Calculated properties

Q: What does MACE-MPA-0 (machine-learned potential) give for 4H-Ag [P63/mmc] (+1% uniaxial strain along [11-20])?
A: The energy relative to the unstrained cell is 0.381 meV/atom and the uniaxial stress, positive in tension is 0.652 GPa.

Task: estimate the DFT-HSE06 result for MgSiTeO$_6$ [P4$_2$nm].
Answer: computed least direct gap 3.77 eV, computed band gap with spin-orbit coupling 3.78 eV, density 5.30 g/cm³ and energy above competing phases 106 meV/atom

Q: What does DFT-r2SCAN give for CeNF [P4/nmm]?
A: The hole mass (in the ab plane) is 1.2 m_e and the hole mass (along c) is 14 m_e.

Task: estimate the DFT-r2SCAN result for Fe5Si3 [P63/mcm].
Answer: mean Bader charge (Fe) 0.06 e and mean Bader charge (Si) -0.10 e

Task: estimate the PBEsol + SOC result for TaNb2Mo3 [P4/mmm].
Answer: phonon energy below which half of the resistivity at 77 K lies 21 meV

Q: What does r2SCAN with HSE06 band edges give for N on the S site in Li$_3$BS$_3$ (lithium orthothioborate) [Pnma] (Wyckoff 8d, x = 0.08, y = 0.59, z = 0.24, optimal growth conditions for forming this defect)?
A: The formation energy with Fermi level in mid gap is 3.03 eV.

Q: What does DFT-r2SCAN give for vacancy-ordered double perovskite cesium hexaiodohafnate (remark: without LO-TO splitting)?
A: The highest zone-center phonon frequency is 149 cm-1.

Q: What does DFT-r2SCAN give for Mg$_3$Cu$_{13}$ [P4mm]?
A: The elastic constant (C11) is 154 GPa, the elastic constant (C12) is 105 GPa, the elastic constant (C13) is 105 GPa, the elastic constant (C33) is 159 GPa, the elastic constant (C44) is 84.2 GPa and the elastic constant (C66) is 78.9 GPa.